Calculated properties

Within r2SCAN, tetragonal ThOs2Ge2 (thorium osmium germanide) (space group I4/mmm, no. 139) is found to have a volume of the conventional unit cell of 184.1 Å³ and a number of atoms in the cell of 10.
Within r2SCAN, Mo2N3 (space group P-62m) is found to have a volume of the conventional unit cell of 110.4 Å³, a number of atoms in the cell of 10 and a volume per atom of 11.04 Å³.